Calculations on BaPtIrGe2 [I-4m2] with DFT (PBEsol) yield a unit-cell volume of 211.3 Å³ and a number of formula units Z of 2.

Calculations on PbBiSbTe4 [I-4m2] with PET-OMat-S (machine-learned potential) yield a unit-cell volume (14 atoms) of 510.8 Å³ and a volume per atom of 36.48 Å³.

With DFT (LDA), we obtain for 2H-CuInO2 a unit-cell volume (8 atoms) of 107.3 Å³ and a volume per atom of 13.41 Å³.

With hybrid DFT (HSE06), we obtain for Ba2InAlO5 [P4/ncc] a unit-cell volume of 620.3 Å³ and a number of formula units Z of 4.